Simulation summary

At the hybrid DFT (HSE06) level, Fr4ZrTe4 [Fmm2] shows a volume of the conventional unit cell (36 atoms) of 1962 Å³.
According to HSE06+D3, ordered AgIn0.5Ga0.5S2 [I-4] has a volume of the conventional unit cell (16 atoms) of 356.5 Å³ and a volume per atom of 22.28 Å³.
At the r²SCAN+D3(BJ) level, SiAsS [P-1] shows a volume of the conventional unit cell of 138.4 Å³ and a number of atoms in the cell of 6.
According to SCAN, α-quartz GeO2 has a volume of the conventional unit cell of 120.2 Å³ and a number of atoms in the cell of 9.
At the DFT (r2SCAN) level, Ni7Pt3 [Pmm2] shows a volume of the conventional unit cell of 121.8 Å³ and a number of formula units Z of 1.
At the HSE06+D3(BJ) level, C18H14N2S4 [P21/c] shows a volume of the conventional unit cell of 840.3 Å³ and a number of formula units Z of 2.
According to MACE-MPA-0+D3(BJ) (machine-learned potential), K2PtI3Br [Amm2] has a volume of the conventional unit cell (14 atoms) of 545.7 Å³.
At the hybrid DFT (HSE06) level, CoPd5 [P-62m] shows a volume of the conventional unit cell (6 atoms) of 87.88 Å³ and a volume per atom of 14.65 Å³.
According to DFT (r2SCAN), ordered Ag2Si0.5Ge0.5S3 [Cm] has a volume of the conventional unit cell of 522.5 Å³ and a number of atoms in the cell of 24.
At the MACE-MPA-0 (machine-learned potential) level, WMoCGe [P3m1] shows a volume of the conventional unit cell (Z = 1) of 51.15 Å³ and a volume per atom of 12.79 Å³.
According to DFT (r2SCAN), ordered Hf0.5Ti0.5Pt [Amm2] has a volume of the conventional unit cell (8 atoms) of 140.2 Å³.
At the DFT (PBEsol) level, MgSnSe2 [P-6m2] shows a volume of the conventional unit cell of 115.2 Å³ and a number of atoms in the cell of 4.
According to DFT (PBEsol), Ta11Ru [Immm] has a volume of the conventional unit cell (Z = 2) of 413.5 Å³.
According to r²SCAN+rVV10, NaMg2PBr2 [P-3m1] has a volume of the conventional unit cell (Z = 1) of 150.9 Å³.
According to DFT (r2SCAN), NdCo2Al8 [Pbam] has a volume of the conventional unit cell of 704.9 Å³ and a number of atoms in the cell of 44.
At the DFT (r2SCAN) level, Y2PtO2 [I4/mmm] shows a volume of the conventional unit cell (10 atoms) of 172.1 Å³.